Calculated properties

MgPb2SSe2 (P-3m1, no. 164) by GGA-PBEsol (remark: without LO-TO splitting) -> highest phonon wavenumber at q = 0 (without LO–TO splitting) 254 cm⁻¹
BaIr2GaAs (I4mm, no. 107) by r²SCAN -> Ga 4p electron count per atom (filled states) 2.4, occupied Ga 4p band center relative to the Fermi level -3.17 eV, As 4s electron count per atom (filled states) 1.7, occupied As 4s band center relative to the Fermi level -12.09 eV, As 4p electron count per atom (filled states) 3.7, occupied As 4p band center relative to the Fermi level -4.63 eV